Simulation summary

Task: estimate the DFT-r2SCAN result for SrGaSi in No. 187.
Answer: field gradient Vzz (Sr) 1.29 ×10²¹ V/m², field gradient's asymmetry (Sr) 0.00, quadrupole coupling size (Sr) 9.48 MHz, highest NQR line (Sr) 1.58 MHz, field gradient Vzz (Ga) 0.67 ×10²¹ V/m² and field gradient's asymmetry (Ga) 0.00

Q: What does DFT-r2SCAN give for PdCu6Ge2 in No. 71?
A: The field gradient Vzz (Pd) is 4.88 ×10²¹ V/m², the field gradient's asymmetry (Pd) is 0.74, the quadrupole coupling size (Pd) is 77.9 MHz, the highest NQR line (Pd) is 21.5 MHz, the field gradient Vzz (Ge) is 11.6 ×10²¹ V/m² and the field gradient's asymmetry (Ge) is 0.86.

Task: estimate the r²SCAN+U result for MnTi3Sn2(PO4)6 in No. 146.
Answer: field gradient Vzz (Mn) 1.49 ×10²¹ V/m², field gradient's asymmetry (Mn) 0.00, quadrupole coupling size (Mn) 11.9 MHz and highest NQR line (Mn) 3.57 MHz

Task: estimate the DFT-r2SCAN result for FeRhAl2 in No. 123.
Answer: field gradient Vzz (Fe) -4.60 ×10²¹ V/m², field gradient's asymmetry (Fe) 0.00, field gradient Vzz (Rh) 5.83 ×10²¹ V/m², field gradient's asymmetry (Rh) 0.00, field gradient Vzz (Al) -0.60 ×10²¹ V/m² and field gradient's asymmetry (Al) 0.00

Q: What does DFT-r2SCAN give for Na2CdTiF8 in Cmmm?
A: The field gradient Vzz (Ti) is 2.22 ×10²¹ V/m², the field gradient's asymmetry (Ti) is 0.74, the quadrupole coupling size (Ti) is 13.3 MHz and the highest NQR line (Ti) is 2.68 MHz.

Q: What does DFT-r2SCAN give for ScGa2 in No. 191?
A: The field gradient Vzz (Sc) is -1.78 ×10²¹ V/m², the field gradient's asymmetry (Sc) is 0.00, the quadrupole coupling size (Sc) is 9.47 MHz, the highest NQR line (Sc) is 2.03 MHz, the field gradient Vzz (Ga) is 3.93 ×10²¹ V/m² and the field gradient's asymmetry (Ga) is 0.00.

Task: estimate the r²SCAN+rVV10 result for C14H10Cl2N2 in No. 14.
Answer: field gradient Vzz (N) -10.1 ×10²¹ V/m², field gradient's asymmetry (N) 0.12, quadrupole coupling size (N) 4.97 MHz, highest NQR line (N) 3.88 MHz, field gradient Vzz (Cl) 34.7 ×10²¹ V/m² and field gradient's asymmetry (Cl) 0.13

Q: What does DFT-r2SCAN give for Sc5Mg2Ir2Pd in No. 127?
A: The field gradient Vzz (Mg) is -0.67 ×10²¹ V/m², the field gradient's asymmetry (Mg) is 0.15, the quadrupole coupling size (Mg) is 3.21 MHz, the highest NQR line (Mg) is 0.958 MHz, the field gradient Vzz (Pd) is -2.51 ×10²¹ V/m² and the field gradient's asymmetry (Pd) is 0.00.

Q: What does DFT-r2SCAN give for NiRh4CuAl2 in No. 123?
A: The field gradient Vzz (Cu) is 0.50 ×10²¹ V/m², the field gradient's asymmetry (Cu) is 0.00, the quadrupole coupling size (Cu) is 2.66 MHz and the highest NQR line (Cu) is 1.33 MHz.

Task: estimate the DFT-r2SCAN result for rutile PtO2 in P42/mnm.
Answer: field gradient Vzz (O) -20.9 ×10²¹ V/m², field gradient's asymmetry (O) 0.08, quadrupole coupling size (O) 12.9 MHz and highest NQR line (O) 3.88 MHz

Task: estimate the DFT-r2SCAN result for L12 TiRh3.
Answer: field gradient Vzz (Ti) 0.00 ×10²¹ V/m², field gradient Vzz (Rh) -3.40 ×10²¹ V/m² and field gradient's asymmetry (Rh) 0.00

Task: estimate the r²SCAN+rVV10 result for C5H5CuN4 in No. 29.
Answer: field gradient Vzz (Cu) -3.83 ×10²¹ V/m², field gradient's asymmetry (Cu) 0.26, quadrupole coupling size (Cu) 20.4 MHz and highest NQR line (Cu) 10.3 MHz

Q: What does DFT-r2SCAN give for ZrTaC in No. 156?
A: The field gradient Vzz (Zr) is -2.95 ×10²¹ V/m², the field gradient's asymmetry (Zr) is 0.00, the quadrupole coupling size (Zr) is 12.5 MHz, the highest NQR line (Zr) is 3.76 MHz, the field gradient Vzz (Ta) is 0.31 ×10²¹ V/m² and the field gradient's asymmetry (Ta) is 0.00.

Q: What does DFT-r2SCAN give for Y2CTe in R-3m?
A: The field gradient Vzz (Y) is 1.88 ×10²¹ V/m², the field gradient's asymmetry (Y) is 0.00, the field gradient Vzz (C) is 0.20 ×10²¹ V/m², the field gradient's asymmetry (C) is 0.00, the field gradient Vzz (Te) is 9.84 ×10²¹ V/m² and the field gradient's asymmetry (Te) is 0.00.

Q: What does DFT-r2SCAN give for MgPt5Si in No. 123?
A: The field gradient Vzz (Mg) is 0.03 ×10²¹ V/m² and the field gradient's asymmetry (Si) is 0.00.

Task: estimate the r²SCAN+rVV10 result for NH3SO3 in No. 61.
Answer: field gradient Vzz (N) 1.76 ×10²¹ V/m², field gradient's asymmetry (N) 0.11, quadrupole coupling size (N) 0.871 MHz, highest NQR line (N) 0.676 MHz, field gradient Vzz (S) 7.53 ×10²¹ V/m² and field gradient's asymmetry (S) 0.08

Q: What does DFT-r2SCAN give for Cs3RbCr2O8 in No. 164?
A: The field gradient Vzz (Rb) is -4.39 ×10²¹ V/m², the field gradient's asymmetry (Rb) is 0.00, the quadrupole coupling size (Rb) is 14.2 MHz, the highest NQR line (Rb) is 7.08 MHz, the field gradient Vzz (Cr) is -1.02 ×10²¹ V/m² and the field gradient's asymmetry (Cr) is 0.00.

Task: estimate the DFT-r2SCAN result for BaCuZnGe2 in No. 119.
Answer: field gradient Vzz (Ge) 7.67 ×10²¹ V/m², field gradient's asymmetry (Ge) 0.25, quadrupole coupling size (Ge) 36.4 MHz and highest NQR line (Ge) 6.03 MHz

Q: What does DFT-r2SCAN give for Na4UO2(CO3)3 (sodium uranyl tricarbonate) in No. 165?
A: The field gradient Vzz (U) is 93.6 ×10²¹ V/m², the field gradient's asymmetry (U) is 0.00, the field gradient Vzz (C) is 3.94 ×10²¹ V/m² and the field gradient's asymmetry (C) is 0.35.

Task: estimate the DFT-r2SCAN result for Nb2RhZn in No. 123.
Answer: field gradient Vzz (Nb) 1.23 ×10²¹ V/m², field gradient's asymmetry (Nb) 0.44, quadrupole coupling size (Nb) 9.51 MHz, highest NQR line (Nb) 1.56 MHz, field gradient Vzz (Rh) -3.87 ×10²¹ V/m² and field gradient's asymmetry (Rh) 0.00

Task: estimate the DFT-r2SCAN result for Hf3Ni2Cu3 in No. 189.
Answer: field gradient Vzz (Hf) 15.6 ×10²¹ V/m², field gradient's asymmetry (Hf) 0.45, quadrupole coupling size (Hf) 1274 MHz, highest NQR line (Hf) 267 MHz, field gradient Vzz (Ni) 6.01 ×10²¹ V/m² and field gradient's asymmetry (Ni) 0.00

Q: What does DFT-r2SCAN give for ScVAu4 in P4/mmm?
A: The field gradient Vzz (Sc) is -0.18 ×10²¹ V/m², the field gradient's asymmetry (Sc) is 0.51, the quadrupole coupling size (Sc) is 0.960 MHz, the highest NQR line (Sc) is 0.200 MHz and the field gradient Vzz (V) is 1.23 ×10²¹ V/m².

Task: estimate the DFT-r2SCAN result for LaRh6Si3Sb in No. 187.
Answer: field gradient Vzz (La) -8.26 ×10²¹ V/m², field gradient's asymmetry (La) 0.00, quadrupole coupling size (La) 41.2 MHz, highest NQR line (La) 8.82 MHz, field gradient Vzz (Si) 2.82 ×10²¹ V/m² and field gradient's asymmetry (Si) 0.32

Task: estimate the DFT-r2SCAN result for LaCu2Sn2 in P21/m.
Answer: field gradient Vzz (La) 4.17 ×10²¹ V/m², field gradient's asymmetry (La) 0.02, quadrupole coupling size (La) 20.8 MHz and highest NQR line (La) 4.46 MHz

Q: What does r²SCAN+rVV10 give for C18H15CrNO3 in P-1?
A: The field gradient Vzz (N) is -9.66 ×10²¹ V/m², the field gradient's asymmetry (N) is 0.27, the quadrupole coupling size (N) is 4.78 MHz, the highest NQR line (N) is 3.90 MHz, the field gradient Vzz (Cr) is 3.53 ×10²¹ V/m² and the field gradient's asymmetry (Cr) is 0.03.

Q: What does DFT-r2SCAN give for La2InSi2 in No. 127?
A: The field gradient Vzz (La) is 9.80 ×10²¹ V/m², the field gradient's asymmetry (La) is 0.35, the quadrupole coupling size (La) is 48.8 MHz, the highest NQR line (La) is 10.3 MHz, the field gradient Vzz (In) is -9.74 ×10²¹ V/m² and the field gradient's asymmetry (In) is 0.00.

Task: estimate the DFT-r2SCAN result for ZrZn2 in P63/mmc.
Answer: field gradient Vzz (Zr) -11.1 ×10²¹ V/m², field gradient's asymmetry (Zr) 0.00, quadrupole coupling size (Zr) 47.4 MHz, highest NQR line (Zr) 14.2 MHz, field gradient Vzz (Zn) 4.01 ×10²¹ V/m² and field gradient's asymmetry (Zn) 0.00

Task: estimate the r²SCAN+U result for SrCrP2O7 in P21/c.
Answer: field gradient Vzz (Sr) -2.30 ×10²¹ V/m², field gradient's asymmetry (Sr) 0.51, quadrupole coupling size (Sr) 17.0 MHz, highest NQR line (Sr) 2.77 MHz, field gradient Vzz (Cr) -2.62 ×10²¹ V/m² and field gradient's asymmetry (Cr) 0.33

Q: What does DFT-r2SCAN give for VWRhIr in No. 119?
A: The field gradient Vzz (V) is 2.39 ×10²¹ V/m², the field gradient's asymmetry (V) is 0.00, the quadrupole coupling size (V) is 3.00 MHz, the highest NQR line (V) is 0.643 MHz and the field gradient's asymmetry (W) is 0.00.

Q: What does DFT-r2SCAN give for Ti6Ni5Pd in No. 12?
A: The field gradient Vzz (Pd) is -5.34 ×10²¹ V/m², the field gradient's asymmetry (Pd) is 0.26, the quadrupole coupling size (Pd) is 85.1 MHz and the highest NQR line (Pd) is 25.2 MHz.

Q: What does r²SCAN+rVV10 give for Fr4TiSe4 in No. 121?
A: The field gradient Vzz (Se) is 2.32 ×10²¹ V/m² and the field gradient's asymmetry (Se) is 0.19.

Q: What does r²SCAN+rVV10 give for C4H6CuO6 in No. 14?
A: The field gradient Vzz (Cu) is -14.7 ×10²¹ V/m², the field gradient's asymmetry (Cu) is 0.35, the quadrupole coupling size (Cu) is 78.3 MHz and the highest NQR line (Cu) is 40.0 MHz.